Sr$_3$ZnNb$_2$O$_9$ (space group P-3m1, No. 164)
functional: PBEsol
atomic volume: 12.8 Å3/atom

Cu2PdTe2Se (space group C2/m)
functional: r2SCAN
atomic volume: 23.0 Å3/atom

Rh6Cu3SnSi2 (space group Immm)
functional: HSE06
atomic volume: 13.1 Å3/atom

Mg$_3$Er (space group Fm-3m, No. 225)
functional: HSE06
remark: doubtful
atomic volume: 24.2 Å3/atom

Sr$_2$Pd$_3$Sb$_2$ (space group C2/m, No. 12)
functional: r2SCAN
atomic volume: 24.1 Å3/atom

Hf$_5$As$_4$ (space group I4/m, No. 87)
functional: BEEF-vdW
atomic volume: 22.6 Å3/atom

Bi3InS6 (space group R3m), +1.5% biaxial strain in the (0001) plane
functional: r²SCAN+D3(BJ)
atomic volume: 25.5 Å3/atom

HfW2Si6 (space group C222)
functional: PBEsol
atomic volume: 14.0 Å3/atom

ordered Hf$_{0.5}$Zr$_{0.5}$Te$_{0.5}$Se$_{0.5}$ (space group Pm, No. 6), 2 + 2 superlattice
functional: r2SCAN
atomic volume: 22.5 Å3/atom

Tm$_3$Fe$_2$Ge$_3$ (space group Cmcm, No. 63)
functional: r2SCAN
atomic volume: 18.8 Å3/atom

Mn$_3$CuN (space group P-4m2, No. 115)
functional: HSE06
atomic volume: 13.1 Å3/atom

ordered AgGaTe$_{1.5}$Se$_{0.5}$ (space group C2, No. 5)
functional: HSE06+D3
atomic volume: 27.8 Å3/atom